Crystal & Space group & Theory & Result \\
\hline
TiIrSi$_{2}$ & Pmn2$_{1}$ & GGA-PBE & conventional cell volume 114.2 Å³; number of atoms in the cell 8; volume per atom 14.27 Å³ \\
CaFe2O4-type CaCo$_{2}$O$_{4}$ & - & r²SCAN & conventional cell volume (28 atoms) 261.8 Å³; volume per atom 9.352 Å³ \\
ScMgCo4B4 & P4/mmm & r²SCAN & conventional cell volume (10 atoms) 98.70 Å³ \\
SnGeO$_{4}$ & Pmn2$_{1}$ & PET-OMat-S (machine-learned potential) & conventional cell volume 134.0 Å³; number of formula units Z 2 \\
YCu$_{2}$GaAl & Imm2 & r²SCAN & conventional cell volume (10 atoms) 170.0 Å³; volume per atom 17.00 Å³ \\
La$_{2}$PdCuGe$_{2}$ & P$\bar{6}$m2 & HSE & conventional cell volume 136.5 Å³; number of atoms in the cell 6 \\
YSc$_{3}$Ga$_{3}$N$_{7}$ & R3m & PET-OMAD-S (machine-learned potential) & conventional cell volume (hexagonal axes, 42 atoms) 455.1 Å³; volume per atom 10.84 Å³ \\
Hg$_{5}$MgS$_{3}$Se$_{3}$ & P3m1 & PET-OMat-S (machine-learned potential) & conventional cell volume 338.7 Å³; number of atoms in the cell 12 \\
CuPt-ordered InGaP2 & R3m & PBE+D3(BJ) & conventional cell volume (hexagonal axes, 12 atoms) 279.3 Å³ \\
MgHf$_{3}$P$_{4}$ & Pm$\bar{3}$m & HSE & conventional cell volume 144.4 Å³; number of formula units Z 1; volume per atom 18.05 Å³ \\
NaAu3HfTe4 & P-43m & r2SCAN+rVV10 & conventional cell volume (Z = 1) 273.5 Å³ \\
InGaS$_{3}$ & P$\bar{3}$m1 & r2SCAN+rVV10 & conventional cell volume (Z = 2) 223.3 Å³ \\
PbHgSTe & R3m & GGA-PBEsol & conventional cell volume (hexagonal axes) 403.2 Å³; number of atoms in the cell 12 \\
Rb$_{2}$LiErCl$_{6}$ & Fm$\bar{3}$m & r2SCAN+rVV10 & conventional cell volume 1060 Å³; number of atoms in the cell 40 \\
Mg$_{2}$Rh & C2/m & PET-MAD-S 1.6 (machine-learned potential) & conventional cell volume (6 atoms) 99.69 Å³ \\
Nb$_{5}$W$_{3}$ & P4/mmm & r²SCAN & conventional cell volume 136.9 Å³; number of atoms in the cell 8; volume per atom 17.11 Å³ \\